Zr<sub>2</sub>HfN (space group Cmc2<sub>1</sub>); PBEsol + SOC; electron–phonon coupling constant λ 0.37; proportion of the total e-ph coupling strength λ carried by the three lowest-lying branches 18 %; superconducting critical temperature T<sub>c</sub> 0.18 K; superconducting critical temperature T<sub>c</sub> (anisotropic calculation) 0.22 K; McMillan T<sub>c</sub> 0.20 K; critical temperature T<sub>c</sub> estimated with the Allen–Dynes equation 0.21 K
PtLaSb (space group P6<sub>3</sub>mc), neutral native La interstitial, supercell size: 24 atoms, reference: pure elements; r²SCAN; energy of formation 2.14 eV
AuPd<sub>9</sub>Te<sub>2</sub> (space group P4/mmm); r²SCAN; calculated E<sub>g</sub> 0.00 eV
Cu2NiO4 (space group C2/c), at 300 K; r²SCAN+U; phonon thermal conductivity 8.3 W m⁻¹ K⁻¹; isotopically pure κ<sub>ph</sub> 8.4 W m⁻¹ K⁻¹; lattice thermal conductivity κ<sub>L</sub> for 100 nm grains 5.4 W m⁻¹ K⁻¹; lattice thermal diffusivity α<sub>L</sub> 2.6 mm²/s; heat capacity at constant volume (C<sub>v</sub>) 3.21 MJ/(m³ K); heat-capacity-weighted anharmonic linewidth-to-frequency ratio in percent 2.1
C<sub>5</sub>H<sub>4</sub>CdN<sub>10</sub> (space group P-1); r²SCAN+rVV10; elastic tensor component C<sub>11</sub> 33.7 GPa; elastic tensor component C<sub>12</sub> 10.0 GPa; elastic tensor component C<sub>13</sub> 9.2 GPa; elastic tensor component C<sub>22</sub> 27.2 GPa; elastic tensor component C<sub>23</sub> 13.3 GPa; elastic tensor component C<sub>33</sub> 20.6 GPa
OsNi<sub>2</sub>Li<sub>3</sub>O<sub>6</sub> (space group C2/m), Os-189 Moessbauer spectrometry; r²SCAN; osmium isomer shift δ<sub>IS</sub> (rel. to Ir-189 source) -0.17 mm/s
MgSO<sub>3</sub> (magnesium sulfite) (space group P2<sub>1</sub>/c); r²SCAN; electron band mass 4.30 m_e
SrMg6In6 (space group C2/m), neutral In-on-Mg antisite (site 2 of 2), 26-atom cell, from the pure elements; PET-OMat-S (machine-learned potential); energy of formation 0.15 eV
Sc<sub>6</sub>AsTe<sub>3</sub>Se<sub>2</sub> (space group C2/m); r²SCAN; elastic tensor component C<sub>46</sub> 19.4 GPa
TcAc<sub>2</sub>CaO<sub>6</sub> (space group P2<sub>1</sub>/c); r²SCAN; unsigned on-site spin magnetic moment (Tc, w/ SOC) 1.71 Bohr magnetons
RhFeYGe<sub>2</sub> (space group P4/nmm); r²SCAN; formation energy from the elements -0.70 eV atom⁻¹
BaYMn2O5 (space group P4/nmm, #129); r²SCAN+U; r.m.s. amplitude of thermal vibration of Ba along the c-axis at T = 298 K 0.099 Å; rms displacement of Ba perpendicular to c at 298 K 0.081 Å; r.m.s. amplitude of thermal vibration of Y along the c-axis at T = 298 K 0.072 Å; rms displacement of Y perpendicular to c at 298 K 0.067 Å; r.m.s. amplitude of thermal vibration of Mn along the c-axis at T = 298 K 0.071 Å; rms displacement of Mn perpendicular to c at 298 K 0.059 Å